[r2SCAN+rVV10] Ag1 S1 Se1 Te1 Tl1 Zr1 [#11]: volume of the conventional unit cell = 306.2 Å³, number of formula units Z = 2
[DFT-r2SCAN] Cu1 Fe3 Pt4 [#123]: volume of the unit cell (Z = 1) = 110.3 Å³
[DFT-PBEsol] Co3 Ni1 Si8 [#221]: conventional cell volume = 150.9 Å³, number of formula units Z = 1
[MEAM (force field)] Al1 Co1 [#166]: unit cell volume (hexagonal axes, 12 atoms) = 159.3 Å³